Simulation summary

[r²SCAN+rVV10 and r²SCAN] Hf₂La₂O₅Te₂ (No. 139): vibrational frequency with the highest IR intensity = 261 cm⁻¹, highest infrared intensity among the vibrational modes = 4040 km/mol, total infrared intensity = 13240 km/mol, ωLO,max = 966 cm⁻¹
[DFT (r2SCAN)] inverse spinel SnZn₂O₄ (No. 74): vibrational frequency with the highest IR intensity = 375 cm⁻¹, highest infrared intensity among the vibrational modes = 1342 km/mol, total infrared intensity = 4067 km/mol, ωLO,max = 667 cm⁻¹
[r²SCAN+U and HSE06] VTiSc₂O₆ (No. 146): vibrational frequency with the highest IR intensity = 425 cm⁻¹, highest infrared intensity among the vibrational modes = 3171 km/mol, total infrared intensity = 12289 km/mol, ωLO,max = 724 cm⁻¹
[DFT (r2SCAN)] Cu₃TeS₃Cl (No. 160): vibrational frequency with the highest IR intensity = 177 cm⁻¹, highest infrared intensity among the vibrational modes = 344 km/mol, total infrared intensity = 707 km/mol, ωLO,max = 354 cm⁻¹
[r²SCAN+U and HSE06] PtCoNd₂O₆ (No. 14): vibrational frequency with the highest IR intensity = 538 cm⁻¹, highest infrared intensity among the vibrational modes = 1061 km/mol, total infrared intensity = 6861 km/mol, ωLO,max = 658 cm⁻¹
[DFT (r2SCAN)] CsNO₂ (No. 152): vibrational frequency with the highest IR intensity = 1246 cm⁻¹, highest infrared intensity among the vibrational modes = 785 km/mol, total infrared intensity = 1258 km/mol, ωLO,max = 1350 cm⁻¹
[r²SCAN+U and HSE06] Sr4Mn3O8Cl2 (I4/mmm): vibrational frequency with the highest IR intensity = 523 cm⁻¹, highest infrared intensity among the vibrational modes = 4212 km/mol, total infrared intensity = 16960 km/mol, ωLO,max = 707 cm⁻¹
[r²SCAN+U and HSE06] BaCoP₂O₈ (No. 148): vibrational frequency with the highest IR intensity = 941 cm⁻¹, highest infrared intensity among the vibrational modes = 7228 km/mol, total infrared intensity = 12698 km/mol, ωLO,max = 1117 cm⁻¹
[r²SCAN+U and HSE06] Ca2Fe2O5 (Pnma): vibrational frequency with the highest IR intensity = 312 cm⁻¹, highest infrared intensity among the vibrational modes = 1095 km/mol, total infrared intensity = 7855 km/mol, ωLO,max = 747 cm⁻¹
[r²SCAN and HSE06] RuLuO₄ (No. 14): vibrational frequency with the highest IR intensity = 439 cm⁻¹, highest infrared intensity among the vibrational modes = 1573 km/mol, total infrared intensity = 9824 km/mol, ωLO,max = 782 cm⁻¹
[DFT (r2SCAN)] rock-salt ScN (Fm-3m): vibrational frequency with the highest IR intensity = 297 cm⁻¹, highest infrared intensity among the vibrational modes = 4723 km/mol, total infrared intensity = 4723 km/mol, ωLO,max = 655 cm⁻¹; vs measured: ScN (Fm-3m): zone-centre LO phonon 677 cm⁻¹ (film)
[DFT (r2SCAN)] Bi₂LaLi₃ (No. 164): vibrational frequency with the highest IR intensity = 178 cm⁻¹, highest infrared intensity among the vibrational modes = 1039 km/mol, total infrared intensity = 2394 km/mol, ωLO,max = 349 cm⁻¹
[r²SCAN+rVV10 and r²SCAN] CsAu3S2 (P-3m1): vibrational frequency with the highest IR intensity = 307 cm⁻¹, highest infrared intensity among the vibrational modes = 167 km/mol, total infrared intensity = 263 km/mol, ωLO,max = 338 cm⁻¹
[r²SCAN+rVV10 and r²SCAN] C₂H₃KN₈O₂ (No. 2): vibrational frequency with the highest IR intensity = 2910 cm⁻¹, highest infrared intensity among the vibrational modes = 3326 km/mol, total infrared intensity = 10856 km/mol, ωLO,max = 3601 cm⁻¹
[DFT (r2SCAN)] RhAs2 (P21/c): vibrational frequency with the highest IR intensity = 236 cm⁻¹, highest infrared intensity among the vibrational modes = 390 km/mol, total infrared intensity = 1186 km/mol, ωLO,max = 298 cm⁻¹
[r²SCAN+rVV10 and r²SCAN] Mg₄Te₃Se (No. 115): vibrational frequency with the highest IR intensity = 254 cm⁻¹, highest infrared intensity among the vibrational modes = 1036 km/mol, total infrared intensity = 2153 km/mol, ωLO,max = 305 cm⁻¹